DFT results

We ran r2SCAN+rVV10 on Ta<sub>4</sub>N<sub>5</sub> (I4/m, No. 87) and found that its magnetic moment is 0.00 μB/formula unit.

When ThBeB<sub>5</sub> (P4mm, No. 99) is calculated with r2SCAN, the net moment per formula unit is 0.00 μB.

When Fe<sub>2</sub>CoSn<sub>3</sub> (Cmmm, No. 65) is calculated with LDA, the net moment is 2.36 μB/formula unit.

When Co<sub>3</sub>Ga (Fm-3m, No. 225) is calculated with r2SCAN (remark: doubtful), the magnetic moment is 5.01 μB per formula unit.

When VMnCo<sub>4</sub>GaSi (I4<sub>1</sub>md, No. 109) is calculated with r2SCAN, the magnetic moment per formula unit is 7.00 μB.

We ran PBEsol on FeOs<sub>2</sub>RuAl<sub>8</sub> (Pm, No. 6) (remark: another spin order may be lower) and found that its magnetic moment is 0.63 μB per formula unit.

When ScCuSi (Pnma, No. 62) is calculated with r2SCAN, the magnetic moment per formula unit is 0.00 μB.

When spodumene (LiAlSi<sub>2</sub>O<sub>6</sub>) is calculated with HSE06, the magnetic moment per formula unit is 0.00 μB.

We ran r2SCAN on scheelite-type SrMoO<sub>4</sub> and found that its net magnetic moment is 0.00 μB per formula unit.

When Cs2K4Pd3C6 (P31m) is calculated with r2SCAN, the magnetic moment per formula unit is 0.00 μB.

When TiPd<sub>6</sub>Ge<sub>3</sub>Si<sub>3</sub> (P3m1, No. 156) is calculated with PBE (remark: not the ground state), the net moment is 0.93 μB/formula unit.

When FrMgF<sub>3</sub> (Pm-3m, No. 221) is calculated with HSE06, the total magnetic moment is 0.00 μB per formula unit.

When ScNbSe<sub>4</sub> (P1, No. 1) is calculated with r2SCAN+rVV10 (remark: the magnetic order is undecided), the magnetic moment is 0.93 μB per formula unit.

When NiCo<sub>2</sub>HfO<sub>6</sub> (R3, No. 146) is calculated with r2SCAN (remark: another spin order may be lower), the magnetic moment is 2.0 μB per formula unit.

We ran r2SCAN on W3Mo4 (I4/mmm) and found that its total spin moment is 0.00 μB per formula unit.

When Nb3AsSe3 (P63/m) is calculated with r2SCAN, the total spin moment per formula unit is 0.00 μB.

When LiPt<sub>2</sub>Al (Fm-3m, No. 225) is calculated with r2SCAN, the magnetic moment per formula unit is 0.00 μB.

We ran HISS on SrMnSb<sub>2</sub> (P4/nmm, No. 129) and found that its total magnetic moment is 0.00 μB per formula unit.

When U<sub>2</sub>Fe<sub>2</sub>Sn (P4/mbm, No. 127) is calculated with r2SCAN, the magnetic moment is 1.18 μB/formula unit.

We ran r2SCAN on Y<sub>4</sub>TeS<sub>2</sub> (R-3m, No. 166) (remark: the magnetic order is undecided) and found that its net moment is 0.24 μB/formula unit.

We ran rev-vdW-DF2 on MnC18N5H16O4 (#2) (remark: other calculations of this phase find no net moment) and found that its magnetic moment is 4.00 μB/formula unit.

When ThUC<sub>2</sub> (R-3m, No. 166) is calculated with r2SCAN (remark: the magnetic order is undecided), the magnetic moment per formula unit is 0.00 μB.

When LuPaPt<sub>4</sub> (I4mm, No. 107) is calculated with r2SCAN, the net magnetic moment is 0.00 μB per formula unit.

When Bi<sub>3</sub>ScO<sub>6</sub> (R-3, No. 148) is calculated with HSEsol, the total magnetic moment is 0.00 μB per formula unit.